Formula & Space group & Functional & Result \\
\hline
TiAgSi2 & P4/nmm, no. 129 & PET-OMAD-S (machine-learned potential) & unit cell volume 118.7 Å³; number of formula units Z 2 \\
Ir3Te5Se & Cm, no. 8 & GGA-PBE & cell volume V 428.9 Å³; number of atoms in the cell 18; volume per atom 23.83 Å³ \\
LiIn3P2S2 & P-4m2, no. 115 & r²SCAN+rVV10 & unit cell volume (8 atoms) 191.4 Å³ \\
BaB2C5 & C2, no. 5 & r²SCAN+rVV10 & volume of the conventional unit cell (32 atoms) 417.3 Å³ \\